crystal & functional & remark & refractive index at 633 nm \\
\hline
a-Ga$_{0.94}$Hf$_{0.06}$O$_{1.53}$ & r2SCAN with HSE06's shift & a learned potential made the glass & 1.910 \\
a-Zn$_{0.73}$Al$_{0.27}$O$_{1.135}$ & r2SCAN with HSE06's shift & a learned potential made the glass & 1.872 \\
a-B-H (45 at.% H, balance B, ρ = 1.864 g/cm³) & r2SCAN with HSE06's shift & a learned potential made the glass; this method failed a lab check: refractive index & 2.556 \\
amorphous Sn75Ge17In8 oxide & r2SCAN with HSE06's shift & a learned potential made the glass & 2.048 \\
a-In$_{0.86}$Zn$_{0.14}$O$_{1.43}$ & r2SCAN with HSE06's shift & a learned potential made the glass & 2.182 \\
a-Ga$_{0.72}$In$_{0.15}$Sn$_{0.13}$O$_{1.57}$ & r2SCAN with HSE06's shift & a learned potential made the glass & 1.967 \\
a-Zn$_{0.48}$In$_{0.39}$Sn$_{0.13}$O$_{1.32}$ & r2SCAN with HSE06's shift & a learned potential made the glass & 2.144 \\
a-In$_{0.61}$Ga$_{0.32}$Zn$_{0.07}$O$_{1.47}$ & r2SCAN with HSE06's shift & a learned potential made the glass & 2.058 \\
a-C-H-Si (36 at.% H and 22 at.% Si, balance C, ρ = 2.080 g/cm³) & r2SCAN with HSE06's shift & a learned potential made the glass; this method failed a lab check: refractive index & 2.173 \\
amorphous Al49Zn40Si11 oxide & r2SCAN with HSE06's shift & a learned potential made the glass & 1.729 \\
amorphous In76Ga12Sn12 oxide & r2SCAN with HSE06's shift & a learned potential made the glass & 2.113 \\
a-Si$_{0.52}$O$_{0.1}$H$_{0.38}$ (ρ = 1.826 g/cm³) & r2SCAN with HSE06's shift & a learned potential made the glass; this method failed a lab check: refractive index & 2.692 \\